monoclinic SnGe$_4$Se$_2$Te$_3$ (space group Cm); PET-MAD-S 1.6 (machine-learned potential); volume of the unit cell: 547.6 Å³; number of formula units Z: 2
tetragonal intermetallic Ti$_2$TaAl (space group P4/mmm); HSE06; volume of the unit cell (Z = 1): 67.40 Å³
orthorhombic Mn$_3$O$_4$ (manganese oxide) (space group Pbam); r2SCAN+U; volume of the unit cell (Z = 2): 143.5 Å³
cubic ZnTe (zinc telluride) (space group F-43m); AM05; volume of the unit cell (Z = 4): 225.3 Å³
tetragonal GdMoGe (gadolinium molybdenum germanide) (space group P4/nmm); r²SCAN; volume of the unit cell: 121.7 Å³; number of atoms in the cell: 6
orthorhombic CdHg$_2$Te$_3$ (cadmium mercury telluride) (space group Cmc2$_1$); PBEsol; volume of the unit cell: 825.9 Å³; number of formula units Z: 4; volume per atom: 34.41 Å³
trigonal Sn$_3$SeTe$_2$ (space group P-3m1); BLYP; volume of the unit cell: 206.3 Å³; number of atoms in the cell: 6; volume per atom: 34.38 Å³
SiGe5P8 (space group Pm); PET-OMat-S (machine-learned potential); volume of the unit cell: 325.6 Å³; number of formula units Z: 1
tetragonal YScAl$_2$O$_6$ (yttrium scandium aluminum oxide) (space group I-42m); MACE-MPA-0+D3(BJ) (machine-learned potential); volume of the unit cell: 194.6 Å³; number of formula units Z: 2
orthorhombic Al$_2$(CN$_2$)$_3$ (space group Cmmm); PBE; volume of the unit cell (22 atoms): 609.6 Å³
orthorhombic CsAuTe (cesium gold telluride) (space group Pmma); r2SCAN+rVV10; volume of the unit cell (Z = 2): 233.3 Å³; volume per atom: 38.88 Å³
orthorhombic VCl$_2$I$_2$ (space group Cmmm); r2SCAN+D3(BJ); volume of the unit cell: 288.4 Å³; number of atoms in the cell: 10